AgNbO3/AgTaO3 heterostructure, strained to PrScO3 (001) / a dielectric-dependent hybrid+SOC / hole barrier from the first layer into the second 0.202 eV / calculated first layer's gap 2.210 eV / calculated second layer's gap 3.173 eV
AlAs0.25P0.3125Sb0.4375/InP on InP(001) / HSE06+SOC / hole barrier from the first layer into the second 0.364 eV / calculated first layer's gap 1.409 eV / calculated second layer's gap 1.384 eV
Ge/GaP0.5625Sb0.4375 on Ge(110) / HSE06+SOC / hole barrier from the first layer into the second 0.277 eV / calculated first layer's gap 0.716 eV / calculated second layer's gap 1.207 eV
GaN/InxGa1−xN (x = 0.375) heterostructure, strained to In0.1875Ga0.8125N (10−10) / HSE06+SOC (remark: this method failed a lab check: barrier for holes) / hole barrier from the first layer into the second -0.184 eV
PbZrxTi1−xO3 (x = 0.25)/KNbO3 heterostructure, strained to KNbO3 (001) / a dielectric-dependent hybrid+SOC / hole barrier from the first layer into the second 0.803 eV / calculated first layer's gap 2.48 eV / calculated second layer's gap 2.89 eV
KNbO3/K0.5Ag0.5SbO3 on SrTiO3(001) / a dielectric-dependent hybrid+SOC / hole barrier from the first layer into the second -0.488 eV / calculated first layer's gap 2.983 eV / calculated second layer's gap 1.165 eV
β-(AlxGa1−x)2O3 (x = 0.375)/β-AlInxGa1−xO3 (x = 0.25) heterostructure, strained to β-AlIn0.25Ga0.75O3 (−201) / a dielectric-dependent hybrid+SOC (remark: this method failed a lab check: barrier for holes) / hole barrier from the first layer into the second -0.076 eV
β-(AlxGa1−x)2O3 (x = 0.25)/β-(AlxGa1−x)2O3 (x = 0.75) heterostructure, strained to β-Al0.5Ga1.5O3 (001) / a dielectric-dependent hybrid+SOC (remark: this method failed a lab check: barrier for holes) / hole barrier from the first layer into the second 0.270 eV
β-Ga2O3/β-(AlxGa1−x)2O3 (x = 0.375) heterostructure, strained to β-Al0.5Ga1.5O3 (−201) / a dielectric-dependent hybrid+SOC (remark: this method failed a lab check: barrier for holes) / hole barrier from the first layer into the second 0.131 eV
InxAl1−xAs (x = 0.8125)/MgS1−xTex (x = 0.25) heterostructure, strained to InP (110) / HSE06+SOC / hole barrier from the first layer into the second 1.374 eV / calculated first layer's gap 0.773 eV / calculated second layer's gap 3.026 eV
β-Ga2O3/β-Al0.5In0.25Ga1.25O3 heterostructure, strained to β-Al0.5In0.25Ga1.25O3 (−201) / a dielectric-dependent hybrid+SOC (remark: this method failed a lab check: barrier for holes) / hole barrier from the first layer into the second -0.154 eV
CaSnO3/SrSnO3 on NdScO3(001) / a dielectric-dependent hybrid+SOC / hole barrier from the first layer into the second -0.046 eV / calculated first layer's gap 4.693 eV / calculated second layer's gap 4.411 eV
CaZrO3/LaAl0.75Sc0.25O3 on PbTiO3(001) / a dielectric-dependent hybrid+SOC / hole barrier from the first layer into the second -0.360 eV / calculated first layer's gap 6.221 eV / calculated second layer's gap 6.045 eV
LaAlxSc1−xO3 (x = 0.5)/NaNbO3 heterostructure, strained to LaAl0.5Sc0.5O3 (001) / a dielectric-dependent hybrid+SOC / hole barrier from the first layer into the second -0.039 eV / calculated first layer's gap 6.399 eV / calculated second layer's gap 3.411 eV
β-Al0.25In0.25Ga1.5O3/β-Al1.5In0.25Ga0.25O3 on β-Al1.5In0.25Ga0.25O3(010) / a dielectric-dependent hybrid+SOC (remark: this method failed a lab check: barrier for holes) / hole barrier from the first layer into the second 0.262 eV
β-AlInxGa1−xO3 (x = 0.25)/β-Ga2O3 heterostructure, strained to β-AlIn0.25Ga0.75O3 (010) / a dielectric-dependent hybrid+SOC (remark: this method failed a lab check: barrier for holes) / hole barrier from the first layer into the second -0.061 eV